Simulation summary

According to DFT-r2SCAN, SrScCuTe3 (P21/m) has a hole mass (harmonic mean over directions) of 0.469 m_e.

At the DFT-r2SCAN level, LaYTa₂O₈ (Cm, #8) (1 + 1 superlattice) (remark: doubtful) shows a hole mass (harmonic mean over directions) of 3.246 m_e.

According to DFT-PBEsol, Cu2MoO4 (C2/c) (remark: doubtful) has a hole mass (harmonic mean over directions) of 2.226 m_e.

At the DFT-PBEsol level, Rb2KInIBr3 (Pm) (remark: doubtful) shows a hole mass (harmonic mean over directions) of 1.712 m_e.

At the DFT (LDA) level, Zn2Cd2SeTe3 (R3m) (2 + 2 superlattice) shows a hole mass (harmonic mean over directions) of 0.143 m_e.

At the SCAN level, krypton (Fm3̄m, #225) (+1% biaxial strain in the (111) plane) (remark: doubtful) shows a hole mass (harmonic mean over directions) of 3.009 m_e.

According to rVV10, Mg₂PbI₆ (C2/m, #12) has a hole mass (harmonic mean over directions) of 0.885 m_e, a shear modulus (Hill average) of 8.28 GPa, a Young's modulus (Hill average) of 21.55 GPa and a Poisson's ratio (Hill average) of 0.301.

At the DFT-PBEsol level, Mg₆S₂SeTe₃ (P3m1, #156) shows a hole mass (harmonic mean over directions) of 0.512 m_e.